Calculated properties

[DFT-r2SCAN] Ta6MnIn (Pm-3, #200) (remark: metallic, and in good metals electrons carry most of the heat): bulk-to-shear modulus ratio = 1.80, speed of sound (longitudinal) = 4.62 km/s, speed of sound (transverse waves) = 2.61 km/s, Debye-averaged speed of sound = 2.90 km/s, Debye temperature = 331 K, κ_L,min = 0.80 W/mK
[r2SCAN+SOC] Ta3Mo2Rh (P4/mmm, #123): DOS within ~0.4 eV of E_F = 0.604 states/eV per atom
[DFT-r2SCAN] filled skutterudite PrOs4P12: DOS(E_F) = 0.28 per eV per atom
[DFT-r2SCAN] La2Ni3PdP4 (P-4m2, #115): ε_2 at 3 eV excluding the intraband (Drude) term = 11, ε_2 at 5 eV excluding the intraband (Drude) term = 11
[DFT-HSE06] Cu3TiO4 (P21/c, #14): electronic contribution to the dielectric constant = 5.98, n = 2.45, double refraction = 0.272, normal-incidence reflectance below the band gap = 0.176, clamped-ion polarisability = 13.6 Å³ per formula unit
[DFT-HSE06] BaZrN2 (P4/nmm, #129), barium self-interstitial (Ba_i) (remark: further charges may be stable): (+1/+2) level relative to the valence band maximum = 2.05 eV, (+1/+2) level's depth below the conduction band minimum = 0.02 eV, (0/+1) level relative to the valence band maximum = 2.07 eV, (0/+1) level's depth below the conduction band minimum = 0.00 eV
[r2SCAN+rVV10] CsNa2Bi (Pmmn, #59): Na NQCC (absolute value) = 4.47 MHz, highest-frequency Na NQR line = 2.24 MHz, principal component of the electric field gradient at the bismuth site = 13.5 ×10²¹ V/m², asymmetry parameter of the electric field gradient at Bi = 0.17, Bi NQCC (absolute value) = 138 MHz, highest-frequency Bi NQR line = 22.9 MHz
[DFT-r2SCAN] MgAgAu14 (P4/mmm, #123): computed band gap = 0.00 eV